When ordered W0.5Mo0.5Si in P21/m is calculated with HSE12s, the calculated band gap E_g is 0.00 eV. When In7Te10 in R32 (P = 4.5 GPa) is calculated with evGW0@PBEsol, the calculated band gap E_g is 1.49 eV. We ran r²SCAN on L12 ScPd3 in Pm-3m and found that its calculated band gap E_g is 0.00 eV. When Mg3HfTi2Ir3Al3 in Imm2 is calculated with HSE06, the calculated band gap E_g is 1.61 eV.